Computed values

Mg3Pd2Y (No. 71)
functional: DFT (r2SCAN)
volume-specific absorption cross-section σ_abs/V of a small sphere in H₂O (400–700 nm): 27 μm²/μm³
volume-specific absorption cross-section σ_abs/V of a small sphere in H₂O (700–1350 nm): 4.1 μm²/μm³

NbTe4Ti (No. 12)
functional: r²SCAN+rVV10
volume-specific absorption cross-section σ_abs/V of a small sphere in H₂O (400–700 nm): 15 μm²/μm³
volume-specific absorption cross-section σ_abs/V of a small sphere in H₂O (700–1350 nm): 7.2 μm²/μm³

Co2Sn3 (No. 194)
functional: DFT (r2SCAN)
volume-specific absorption cross-section σ_abs/V of a small sphere in H₂O (400–700 nm): 12 μm²/μm³
volume-specific absorption cross-section σ_abs/V of a small sphere in H₂O (700–1350 nm): 4.4 μm²/μm³

Ga3RhY3 (No. 12)
functional: DFT (r2SCAN)
volume-specific absorption cross-section σ_abs/V of a small sphere in H₂O (400–700 nm): 20 μm²/μm³
volume-specific absorption cross-section σ_abs/V of a small sphere in H₂O (700–1350 nm): 6.2 μm²/μm³